Calculations on a magnesium interstitial (Mg_i) in AsPSnZn [I212121] with r²SCAN, against HSE06's band edges yield a donor ionization energy of 0.08 eV and an ionization energy of the deepest defect level, measured from the nearer band edge of 0.08 eV.
Calculations on a magnesium interstitial (Mg_i) in Bi7Ta3O18 (bismuth tantalum oxide) [P1] with r²SCAN, against HSE06's band edges yield a donor ionization energy of 0.46 eV and an ionization energy of the deepest defect level, measured from the nearer band edge of 0.57 eV.
With r²SCAN+rVV10, against HSE06's band edges, we obtain for a nitrogen interstitial (N_i) in Rb2US4 (rubidium uranium sulfide) [I4/mmm] a donor ionization energy of 0.89 eV, an energy of the defect's acceptor level (E_VBM = 0) of 0.76 eV and an ionization energy of the deepest defect level, measured from the nearer band edge of 0.61 eV.
Calculations on a nitrogen interstitial (N_i) in K2NiF4-type Ca2O4Si [I4/mmm] with r²SCAN, against HSE06's band edges yield a donor ionization energy of 4.64 eV, an energy of the defect's acceptor level (E_VBM = 0) of 3.01 eV and an ionization energy of the deepest defect level, measured from the nearer band edge of 3.01 eV.